{"compound": "tetragonal Mo4W5V", "space_group": "P4/mmm, No. 123", "method": "DFT-r2SCAN", "absorptive part of the interband relative permittivity at 0.5 eV": 46, "absorptive part of the interband relative permittivity at 0.75 eV": 31, "absorptive part of the interband relative permittivity at 1 eV": 32, "absorptive part of the interband relative permittivity at 1.25 eV": 32, "absorptive part of the interband relative permittivity at 1.5 eV": 31, "absorptive part of the interband relative permittivity at 2 eV": 25}
{"compound": "rhombohedral La2AsSe", "space_group": "R-3m, No. 166", "method": "r2SCAN+rVV10", "absorptive part of the interband relative permittivity at 0.5 eV": 1.5, "absorptive part of the interband relative permittivity at 0.75 eV": 0.67, "absorptive part of the interband relative permittivity at 1 eV": 0.28, "absorptive part of the interband relative permittivity at 1.25 eV": 0.18, "absorptive part of the interband relative permittivity at 1.5 eV": 0.22, "absorptive part of the interband relative permittivity at 2 eV": 1.0}
{"compound": "tetragonal Ni4HfCaSi4", "space_group": "P4/mmm, No. 123", "method": "DFT-r2SCAN", "absorptive part of the interband relative permittivity at 0.5 eV": 74, "absorptive part of the interband relative permittivity at 0.75 eV": 43, "absorptive part of the interband relative permittivity at 1 eV": 28, "absorptive part of the interband relative permittivity at 1.25 eV": 22, "absorptive part of the interband relative permittivity at 1.5 eV": 15, "absorptive part of the interband relative permittivity at 2 eV": 9.9}
{"compound": "monoclinic Ga5Pt2Sc4", "space_group": "P2/m, No. 10", "method": "DFT-r2SCAN", "absorptive part of the interband relative permittivity at 0.5 eV": 94, "absorptive part of the interband relative permittivity at 0.75 eV": 57, "absorptive part of the interband relative permittivity at 1 eV": 42, "absorptive part of the interband relative permittivity at 1.25 eV": 36, "absorptive part of the interband relative permittivity at 1.5 eV": 26, "absorptive part of the interband relative permittivity at 2 eV": 16}
{"compound": "tetragonal GaPt4Sr2Sb3", "space_group": "P-4m2, No. 115", "method": "DFT-r2SCAN", "absorptive part of the interband relative permittivity at 0.5 eV": 46, "absorptive part of the interband relative permittivity at 0.75 eV": 34, "absorptive part of the interband relative permittivity at 1 eV": 27, "absorptive part of the interband relative permittivity at 1.25 eV": 17, "absorptive part of the interband relative permittivity at 1.5 eV": 15, "absorptive part of the interband relative permittivity at 2 eV": 11}
{"compound": "YIr6B5", "space_group": "C2/m", "method": "DFT-r2SCAN", "absorptive part of the interband relative permittivity at 0.5 eV": 21, "absorptive part of the interband relative permittivity at 0.75 eV": 23, "absorptive part of the interband relative permittivity at 1 eV": 20, "absorptive part of the interband relative permittivity at 1.25 eV": 18, "absorptive part of the interband relative permittivity at 1.5 eV": 19, "absorptive part of the interband relative permittivity at 2 eV": 20}
{"compound": "orthorhombic In2PdLa5", "space_group": "Pbam, No. 55", "method": "DFT-r2SCAN", "absorptive part of the interband relative permittivity at 0.5 eV": 75, "absorptive part of the interband relative permittivity at 0.75 eV": 57, "absorptive part of the interband relative permittivity at 1 eV": 38, "absorptive part of the interband relative permittivity at 1.25 eV": 30, "absorptive part of the interband relative permittivity at 1.5 eV": 24, "absorptive part of the interband relative permittivity at 2 eV": 17}
{"compound": "monoclinic RhLa2Ge", "space_group": "P21/m, No. 11", "method": "DFT-r2SCAN", "absorptive part of the interband relative permittivity at 3 eV": 15, "absorptive part of the interband relative permittivity at 5 eV": 8.0}
{"compound": "Co2FeGe", "space_group": "P4/mmm", "method": "DFT-r2SCAN", "absorptive part of the interband relative permittivity at 3 eV": 14, "absorptive part of the interband relative permittivity at 5 eV": 8.1}
{"compound": "hexagonal Ga6Cu4Sr", "space_group": "P-6m2, No. 187", "method": "DFT-r2SCAN", "absorptive part of the interband relative permittivity at 0.5 eV": 146, "absorptive part of the interband relative permittivity at 0.75 eV": 76, "absorptive part of the interband relative permittivity at 1 eV": 66, "absorptive part of the interband relative permittivity at 1.25 eV": 46, "absorptive part of the interband relative permittivity at 1.5 eV": 37, "absorptive part of the interband relative permittivity at 2 eV": 24}
{"compound": "tetragonal Mg6CaSi2", "space_group": "P4/mmm, No. 123", "method": "DFT-r2SCAN", "absorptive part of the interband relative permittivity at 0.5 eV": 47, "absorptive part of the interband relative permittivity at 0.75 eV": 31, "absorptive part of the interband relative permittivity at 1 eV": 30, "absorptive part of the interband relative permittivity at 1.25 eV": 30, "absorptive part of the interband relative permittivity at 1.5 eV": 26, "absorptive part of the interband relative permittivity at 2 eV": 30}
{"compound": "orthorhombic Ag2PtLa5", "space_group": "Pbam, No. 55", "method": "DFT-r2SCAN", "absorptive part of the interband relative permittivity at 0.5 eV": 72, "absorptive part of the interband relative permittivity at 0.75 eV": 55, "absorptive part of the interband relative permittivity at 1 eV": 46, "absorptive part of the interband relative permittivity at 1.25 eV": 35, "absorptive part of the interband relative permittivity at 1.5 eV": 26, "absorptive part of the interband relative permittivity at 2 eV": 16}
{"compound": "Sc4GeCAs", "space_group": "I4mm", "method": "DFT-r2SCAN", "absorptive part of the interband relative permittivity at 0.5 eV": 17, "absorptive part of the interband relative permittivity at 0.75 eV": 16, "absorptive part of the interband relative permittivity at 1 eV": 18, "absorptive part of the interband relative permittivity at 1.25 eV": 13, "absorptive part of the interband relative permittivity at 1.5 eV": 12, "absorptive part of the interband relative permittivity at 2 eV": 14}
{"compound": "orthorhombic Ni2SrSi", "space_group": "Pmmn, No. 59", "method": "DFT-r2SCAN", "absorptive part of the interband relative permittivity at 3 eV": 8.6, "absorptive part of the interband relative permittivity at 5 eV": 4.8}
{"compound": "orthorhombic ordered In0.5Ga1.5Sn", "space_group": "Cmmm, No. 65", "method": "DFT-r2SCAN", "absorptive part of the interband relative permittivity at 0.5 eV": 191, "absorptive part of the interband relative permittivity at 0.75 eV": 80, "absorptive part of the interband relative permittivity at 1 eV": 48, "absorptive part of the interband relative permittivity at 1.25 eV": 40, "absorptive part of the interband relative permittivity at 1.5 eV": 30, "absorptive part of the interband relative permittivity at 2 eV": 20}
{"compound": "rhombohedral Au2Ni6NS", "space_group": "R-3m, No. 166", "method": "DFT-r2SCAN", "absorptive part of the interband relative permittivity at 3 eV": 12, "absorptive part of the interband relative permittivity at 5 eV": 9.0}
{"compound": "rhombohedral Ag4Rb3Br9", "space_group": "R-3m, No. 166", "method": "r2SCAN+rVV10", "absorptive part of the interband relative permittivity at 3 eV": 0.19, "absorptive part of the interband relative permittivity at 5 eV": 1.9}
{"compound": "tetragonal IrNiFe2", "space_group": "I4/mmm, No. 139", "method": "DFT-r2SCAN", "absorptive part of the interband relative permittivity at 0.5 eV": 20, "absorptive part of the interband relative permittivity at 0.75 eV": 39, "absorptive part of the interband relative permittivity at 1 eV": 52, "absorptive part of the interband relative permittivity at 1.25 eV": 43, "absorptive part of the interband relative permittivity at 1.5 eV": 39, "absorptive part of the interband relative permittivity at 2 eV": 48}
{"compound": "tetragonal AlMnRh2", "space_group": "P4/mmm, No. 123", "method": "DFT-r2SCAN", "absorptive part of the interband relative permittivity at 3 eV": 14, "absorptive part of the interband relative permittivity at 5 eV": 8.2}
{"compound": "orthorhombic AgCs2I", "space_group": "Cmcm, No. 63", "method": "r2SCAN+rVV10", "absorptive part of the interband relative permittivity at 3 eV": 2.8, "absorptive part of the interband relative permittivity at 5 eV": 1.5}
{"compound": "tetragonal Ag2TiHfGe4", "space_group": "P4mm, No. 99", "method": "DFT-r2SCAN", "absorptive part of the interband relative permittivity at 0.5 eV": 43, "absorptive part of the interband relative permittivity at 0.75 eV": 46, "absorptive part of the interband relative permittivity at 1 eV": 47, "absorptive part of the interband relative permittivity at 1.25 eV": 38, "absorptive part of the interband relative permittivity at 1.5 eV": 35, "absorptive part of the interband relative permittivity at 2 eV": 26}
{"compound": "tetragonal CuPt4Sr2Sb3", "space_group": "P-4m2, No. 115", "method": "DFT-r2SCAN", "absorptive part of the interband relative permittivity at 3 eV": 9.3, "absorptive part of the interband relative permittivity at 5 eV": 6.3}
{"compound": "YIr4B4", "space_group": "P42/n", "method": "DFT-r2SCAN", "absorptive part of the interband relative permittivity at 0.5 eV": 47, "absorptive part of the interband relative permittivity at 0.75 eV": 32, "absorptive part of the interband relative permittivity at 1 eV": 18, "absorptive part of the interband relative permittivity at 1.25 eV": 18, "absorptive part of the interband relative permittivity at 1.5 eV": 17, "absorptive part of the interband relative permittivity at 2 eV": 19}
{"compound": "tetragonal Ga3Pt4YCa2", "space_group": "P-4m2, No. 115", "method": "DFT-r2SCAN", "absorptive part of the interband relative permittivity at 0.5 eV": 58, "absorptive part of the interband relative permittivity at 0.75 eV": 63, "absorptive part of the interband relative permittivity at 1 eV": 40, "absorptive part of the interband relative permittivity at 1.25 eV": 26, "absorptive part of the interband relative permittivity at 1.5 eV": 25, "absorptive part of the interband relative permittivity at 2 eV": 12}
{"compound": "monoclinic MgSi", "space_group": "P21/m, No. 11", "method": "DFT-r2SCAN", "absorptive part of the interband relative permittivity at 3 eV": 28, "absorptive part of the interband relative permittivity at 5 eV": 7.1}
{"compound": "tetragonal Ru3CoY2Si4", "space_group": "P-4m2, No. 115", "method": "DFT-r2SCAN", "absorptive part of the interband relative permittivity at 0.5 eV": 44, "absorptive part of the interband relative permittivity at 0.75 eV": 29, "absorptive part of the interband relative permittivity at 1 eV": 23, "absorptive part of the interband relative permittivity at 1.25 eV": 16, "absorptive part of the interband relative permittivity at 1.5 eV": 13, "absorptive part of the interband relative permittivity at 2 eV": 15}
{"compound": "rhombohedral Bi2ZrSr", "space_group": "R-3m, No. 166", "method": "r2SCAN+rVV10", "absorptive part of the interband relative permittivity at 0.5 eV": 4.8, "absorptive part of the interband relative permittivity at 0.75 eV": 20, "absorptive part of the interband relative permittivity at 1 eV": 24, "absorptive part of the interband relative permittivity at 1.25 eV": 22, "absorptive part of the interband relative permittivity at 1.5 eV": 18, "absorptive part of the interband relative permittivity at 2 eV": 8.1}
{"compound": "tetragonal Ru2HfSc", "space_group": "P4/mmm, No. 123", "method": "DFT-r2SCAN", "absorptive part of the interband relative permittivity at 3 eV": 15, "absorptive part of the interband relative permittivity at 5 eV": 15}
{"compound": "rhombohedral SnNi8Mg3", "space_group": "R3m, No. 160", "method": "DFT-r2SCAN", "absorptive part of the interband relative permittivity at 3 eV": 8.3, "absorptive part of the interband relative permittivity at 5 eV": 7.2}
{"compound": "Rh2SbTe", "space_group": "P-6m2", "method": "DFT-r2SCAN", "absorptive part of the interband relative permittivity at 3 eV": 7.6, "absorptive part of the interband relative permittivity at 5 eV": 13}
{"compound": "hexagonal Mg3Sc", "space_group": "P63/mmc, No. 194", "method": "DFT-r2SCAN", "absorptive part of the interband relative permittivity at 3 eV": 12, "absorptive part of the interband relative permittivity at 5 eV": 4.1}
{"compound": "tetragonal Rh4NdB4", "space_group": "P42/nmc, No. 137", "method": "DFT-r2SCAN", "absorptive part of the interband relative permittivity at 0.5 eV": 52, "absorptive part of the interband relative permittivity at 0.75 eV": 38, "absorptive part of the interband relative permittivity at 1 eV": 27, "absorptive part of the interband relative permittivity at 1.25 eV": 31, "absorptive part of the interband relative permittivity at 1.5 eV": 28, "absorptive part of the interband relative permittivity at 2 eV": 19}